Calculated properties

gold contact on InP, Au(001)/InP(001), with antimony on the phosphorus site at the interface, 1.43×10¹⁴ per cm²
functional: HSE06 hybrid DFT
remark: an idealized interface; the same calculation in r2SCAN failed its lab check on Si and Ge
energy for P-site substitution in the InP interior with respect to the main interfacial site: 0.20 eV
ΔE vs. main interface site (P site, InP atomic layer 4): 0.17 eV
E_rel (P site, InP atomic layer 2, main interface site = 0): 0.00 eV